Calculated properties

Tb4GaSbS9 (Aea2), on the r2SCAN structure by G0W0 from HSE06 (remark: 4f levels left out) => theoretical Eg 3.69 eV; vs experiment: band gap 2.44 eV (orthorhombic)
Bi(SO4)F (Pnma) by r2SCAN => theoretical Eg (direct) 4.92 eV, theoretical electronic band gap Eg with SOC included 3.53 eV
La2RhRuO8 (P-1) by r2SCAN => maximum local spin magnetic moment μ_spin within a sphere 1.49 μB
CsICl2 (caesium dichloroiodide) (R-3m) by r2SCAN+rVV10 => maximum phonon frequency 294 1/cm, ωLO,max at Γ 294 1/cm, DOS-weighted average phonon frequency ωav 106 1/cm, Debye temp. (from avg. phonon frequency) 202 K, largest phonon band gap 78 1/cm, ZPE 19.6 meV/atom
Y3MgIr8 (R3m) by r2SCAN => lightness (L*) 86, a* 0.00, CIELAB b* (+ yellow, − blue) 1, C* value in CIELAB color space 1
ScAl7N8 (Cm) by r2SCAN => Fröhlich coupling constant α for electrons 0.697, electron polaron binding energy 76 meV, conduction-band polaron mass 0.36 mₑ, mean longitudinal optical phonon energy 108 meV
BaAg2GaGe (P4/nmm) by r2SCAN => optical dielectric constant (real part, 633 nm) -8.1, imaginary dielectric function ε2(633 nm) 11
FeAuTe4 (C2/m) by r2SCAN+rVV10 => Drude plasma energy ħΩ_p 4.90 eV, root mean square (RMS) electron velocity on the Fermi surface 7.17 ×10⁵ m/s, figure of merit ρ0λ 16.1 ×10⁻¹⁶ Ω m², min. plasma freq. 3.15 eV, max. plasma freq. 5.87 eV, ρ × λ (best axis) 11.9 ×10⁻¹⁶ Ω m²